- Ag2Ga2GeO6 (C2/m): r²SCAN formation energy from the elements -1.48 eV per atom
- CuMgCr4Se8 (F-43m): r²SCAN √⟨u²⟩ per Cartesian component for Cu at 298 K 0.108 angstrom, √⟨u²⟩ per Cartesian component for Mg at 298 K 0.105 angstrom, √⟨u²⟩ per Cartesian component for Cr at 298 K 0.091 angstrom, √⟨u²⟩ per Cartesian component for Se at 298 K 0.092 angstrom
- WMoSeS3 (P3m1): r2SCAN+rVV10 hole effective mass in the ab plane 0.62 m0, effective mass of holes in the c direction 6.6 m0
- P63/mmc Ti2GaC(0001) on R-3m SmSI(0001): r2SCAN+rVV10 (remark: this method failed a lab check: work of separation) work of separation (WoS) 0.90 J m⁻²
- Ni4CuAl5 (P4/mmm): r²SCAN CIE L* 75, a* coordinate in CIELAB color space -9, CIELAB b* -4, chroma C* 10
- Au2GeSSe2 (Imm2): HSE cell volume per atom 24.1 Å3/atom
- KLi4NbO5 (P-1), interstitial O: r2SCAN with HSE06 band edges ZPL energy for hole capture by the -1 charge state 2.88 eV, lattice reorganization energy λ (h⁺ capture, initial q = -1) 2.35 eV
- YFeSn3 (Cmmm): r²SCAN magnitude of the Fe spin magnetic moment with spin-orbit coupling 2.25 μB
- Rh2Cu3 (I4/mmm): GGA-PBEsol shear sound speed (polycrystalline) 2.463 km s⁻¹, Debye temperature derived from elastic moduli 357.0 K
- rocksalt lanthanum monoarsenide (Fm-3m): r2SCAN with spin–orbit coupling (remark: The undoped crystal's own electrons and holes change the coefficient by 10 μV/K or more up to 10¹⁹ per cm³ at 300 K, up to 10²⁰ at 600 K and up to 10²⁰ at 900 K, and the second set's often at heavier doping and lower temperature too. Those values, of which some even have their sign reversed, hang on the overlap, and on giving electrons and holes the same relaxation time. r2SCAN can close a real gap. HSE06 gives these bands no gap) undoped Seebeck coefficient at 300 K in the density-of-states scattering model -63 μV K⁻¹, undoped Seebeck coefficient at 600 K in the density-of-states scattering model -61 μV K⁻¹, undoped Seebeck coefficient at 900 K in the density-of-states scattering model -63 μV K⁻¹
- MgVRhIr (P4mm): r²SCAN resistivity–mean free path product along the worst axis 12.6 ×10⁻¹⁶ Ω m², charge-current spin polarization P_j -4 %
- HfRuIrAl (F-43m), -1% uniaxial strain along [111]: vdW-DF2 strain-induced change in total energy 1.314 meV atom⁻¹, stress along the uniaxial loading direction (positive for tension) -2.476 GPa
- Na2LiNb3O6 (Cm): GGA-PBEsol average electronic part of the relative permittivity 8.045, direction-averaged n(0) 2.836
- Cu2HgSnTeS3 (Cm): r²SCAN elastic modulus c46 -0.6 GPa
- BaCaZn2 (Amm2): r²SCAN cell volume per atom 31.3 Å3/atom
- PdSe2 monolayer on a NiSi2(111) electrode: r2SCAN+rVV10 (remark: the sheet didn't stay whole) unrelaxed work of adhesion 1.594 J m⁻², monolayer–substrate separation 2.166 angstrom, WF of the contact 4.666 eV, vacuum level change (sheet-covered minus bare surface) 0.453 eV
- AgMg2InSe4 (Cm): r2SCAN with spin–orbit coupling (remark: The undoped crystal's own electrons and holes change the coefficient by 10 μV/K or more up to 10¹⁸ per cm³ at 600 K and up to 10¹⁹ at 900 K, and the second set's often at heavier doping and lower temperature too. Those values, of which some even have their sign reversed, hang on the gap, and on giving electrons and holes the same relaxation time. r2SCAN usually makes a gap too narrow. HSE06 gives these bands a gap of 1.15 eV) Seebeck coefficient along the maximum-conductivity direction at zero doping and T = 600 K -126 μV K⁻¹, Seebeck coefficient along the maximum-conductivity direction at zero doping and T = 900 K -77 μV K⁻¹, Seebeck coeff. (intrinsic, 2nd most conductive direction, 600 K) -499 μV K⁻¹, Seebeck coeff. (intrinsic, 2nd most conductive direction, 900 K) -362 μV K⁻¹, zero-doping Seebeck coefficient at 600 K in the third most conductive principal direction -550 μV K⁻¹, zero-doping Seebeck coefficient at 900 K in the third most conductive principal direction -385 μV K⁻¹
- Hf2V3Fe (P63/mmc): r²SCAN calculated bandgap 0.00 eV
- LaTaO4 (Cmc21), Eu on La's site, in the growth that favours it most: r2SCAN with HSE06 band edges (remark: The perfect crystal gains by a distortion that a defect or a carrier set off in another calculation, so it is probably unstable at 0 K, and these numbers are for the undistorted form) formation energy for E_F in the middle of the band gap -0.05 eV
- RbKAs2F8 (C2): r2SCAN+D3(BJ) (remark: doubtful: it includes the strain energy of another functional's geometry) formation energy from the elements -2.58 eV per atom
- monoclinic rubidium tantalate: HSE calculated minimum direct energy gap 5.25 eV, calculated E_gap with SO coupling 5.13 eV
- Sc2AuAl2 (P4/mbm): r²SCAN interband ε_2 at 3 eV 9.9, interband ε_2 at 5 eV 11
- B2 CoAl (Pm-3m), Ge substituting for Al, 1 in 16: r²SCAN N(E) within ~0.4 eV of E_F 0.529 states/eV per atom
- SrAmHfTiO6 (F-43m): r2SCAN+U electric field gradient V_zz at Sr 0.00 ×10²¹ V/m², electric field gradient V_zz at Am 0.00 ×10²¹ V/m², electric field gradient V_zz at Hf 0.00 ×10²¹ V/m², electric field gradient V_zz at Ti 0.00 ×10²¹ V/m², electric field gradient V_zz at O 0.82 ×10²¹ V/m², η_Q(O) 0.30
- RbKNaBP2 (C2/m): r2SCAN+rVV10 electric field gradient V_zz at Rb 5.55 ×10²¹ V/m², η_Q(Rb) 0.28, Rb NQCC (absolute value) 17.9 MHz, highest ν_NQR(Rb) 9.08 MHz, electric field gradient V_zz at K -0.64 ×10²¹ V/m², η_Q(K) 0.68
- TiVN2 (R-3m): r²SCAN N(E) within ~0.2 eV of E_F 0.566 states/eV per atom
- C16H20Mo6N6O22Zn (P-1): r2SCAN+rVV10 exfoliation energy (E_exf) 38.5 meV/Å², energy cost per atom of exfoliating a layer 42 meV atom⁻¹, monolayer ionization energy 5.43 eV, monolayer electron affinity χ 2.54 eV
- Li3FeAl2O6 (C2/m): r2SCAN+U number of 3d electrons per iron atom in filled states 5.7, mean energy of the filled iron 3d states measured from the valence band edge -5.63 eV, number of 3p electrons per aluminum atom in filled states 0.7, mean energy of the filled aluminum 3p states measured from the valence band edge -4.12 eV, number of 2p electrons per oxygen atom in filled states 5.2, mean energy of the filled oxygen 2p states measured from the valence band edge -2.82 eV
- YCoZn (Pnma): r²SCAN electronic density of states at the Fermi level N(E_F) 0.67 per eV per atom
- CaCoMnGe2 (I-4m2): GGA-PBEsol wavenumber of the lowest-lying optical phonon at the Brillouin zone centre (negative if imaginary) 117.8 cm-1
- Cs2TeBr6(111) on a TlI(001) substrate: r2SCAN+rVV10 work of separation (WoS) 0.273 J m⁻², shortest distance across the interface 3.50 angstrom, interface dipole -0.457 eV
- Ag2MnF6 (C2/m): r2SCAN+U (remark: has imaginary modes; without LO-TO splitting) highest optical phonon frequency at Γ 583 cm-1